Computed values

Ti8Ni2AgPd (space group I4/mmm) by DFT-HSE06 -> formation energy -0.27 eV per atom
Bi2OSe2 (space group Ibam) by DFT-r2SCAN (remark: has imaginary modes; without LO-TO splitting) -> highest zone-center phonon frequency 407 cm⁻¹
yttrium(III) selenide (space group R-3c) by r2SCAN+rVV10 -> net magnetic moment 0.00 μB per atom
fluorite protactinium dioxide, (110) face, thickness t = 7.6 Å by DFT-PBEsol -> density of states within about 0.2 eV of the Fermi level 1.230 states/eV per atom
C8H17BrN2 (space group P21) by r2SCAN+SOC -> valence spin splitting 16 meV, valence spin splitting coefficient α 0.09 eV Å, conduction spin splitting 1 meV
Mg2Pb (space group Fm-3m) by B3LYP -> computed band gap 0.53 eV
GaCaSiH (space group P3m1) by DFT-r2SCAN -> hole mass (in the ab plane) 0.41 m_e, hole mass (along c) 0.44 m_e
K2U3O20I4 (space group P-1) by DFT-HSE06 -> computed band gap 4.05 eV
TiAg4SiTe6 (space group Cm) by DFT-r2SCAN (remark: doubtful: the gap is so narrow that the bands may be inverted) -> mean electron effective mass 0.91 electron masses
K3GeSe3 (space group C2/m) by DFT-HSE06 -> computed band gap 2.85 eV
CsTl2In3F12 (space group R-3m) by DFT-r2SCAN -> mean Bader basin volume (Cs) 32.8 Å³, mean Bader basin volume (Tl) 38.4 Å³, mean Bader basin volume (In) 11.2 Å³, mean Bader basin volume (F) 17.1 Å³
Hf6NiSb2 (space group P-62m) by DFT-r2SCAN -> quadrupole coupling size (Sb) 15.7 MHz, highest NQR line (Sb) 4.72 MHz
Ba4AlGa3O10 (space group Fmm2) by DFT-PBEsol (remark: doubtful) -> mean electronic relative permittivity 4.568, long-wavelength refractive index (mean over directions) 2.137
Al2In5As4P3 (space group R3m), [1-100]–[0001] shear strain: +6.75% by DFT-PBEsol -> energy relative to the unstrained cell 10.35 meV/atom, shear stress 1.959 GPa
Co2SrAsN (space group Cmcm) by DFT-r2SCAN -> largest spin moment within a sphere 1.43 μB, best other order less best altermagnet -60 meV per magnetic atom
MnPtSnO6 (manganese platinum tin oxide) (space group P42nm) by DFT-HSE06 -> computed band gap 1.91 eV
La-Y-Pd-Sn compound LaYPd4Sn2 (space group P-6m2) by PBEsol+SOC -> electron phonon coupling lambda 0.41, three lowest branches share of lambda 36 %, superconducting temperature 0.22 K, superconducting temperature anisotropic 0.21 K, superconducting temperature by McMillan's formula 0.26 K, superconducting temperature by Allen and Dynes formula 0.26 K
Nb2Ni2Al (space group Cmmm) by DFT-r2SCAN -> absorption of a small sphere in water (400 to 700 nm) 11 μm²/μm³, absorption of a small sphere in water (700 to 1350 nm) 4.3 μm²/μm³
amorphous Ge33.33O66.67, carbon replacing germanium by DFT-HSE06 (remark: this method failed its lab check; a learned potential made the glass; the carrier often lies away from the defect) -> standard deviation over sites of the transition level above valence band (-1/-2) 0.49 eV, standard deviation over sites of the transition level above valence band (0/-2) 0.44 eV
Y2Ca3Si3O12 (space group Ia-3d) by DFT-r2SCAN -> energy above hull 19 meV/atom, cohesive energy 6.56 eV/atom, density 3.86 g/cm³
amorphous Al20La20O60, boron replacing aluminum, site-averaged by DFT-HSE06 (remark: this method missed its lab check; a learned potential made the glass) -> vertical level above valence band (charge +1 to 0) 2.60 eV, vertical level below conduction band (charge +1 to 0) 2.67 eV
Zn2Ni3O8 (zinc nickel oxide) (space group C2/m) by r2SCAN+U -> mean phonon frequency (Zn) 178 cm-1, mean phonon frequency (Ni) 375 cm-1, mean phonon frequency (O) 501 cm-1
monoclinic germanium phosphide by r2SCAN+rVV10 -> nearest neighbours (Ge–P) 2.34 Å
Zr2SSeTe2 (space group P3m1), +0.8% uniaxial strain along [11-20] by DFT (LDA) -> density of states within about 0.2 eV of the Fermi level 0.430 states/eV per atom